DFT results

- K$_{2}$AgBi [Cmcm, No. 63]: HSE12 calculated widest gap near the Fermi level 1.560 eV, calculated gap between filled and empty levels 1.560 eV
- C5A3 (Ca$_{5}$Al$_{6}$O$_{14}$): HSE06 calculated least direct gap 6.00 eV
- NaAlH$_{4}$ [Cmcm, No. 63]: r2SCAN energy above hull 16 meV/atom, cohesive energy 2.53 eV/atom, density 1.14 g/cm³ [expt.: NaAlH4 (tetragonal, I41/a): density 1.28 g/cm³]
- Pd$_{2}$Si [Fm$\bar{3}$m, No. 225]: HSE06 calculated band gap 0.00 eV [expt.: Pd2Si (P-62m): band gap 0 eV (a metal, no gap)]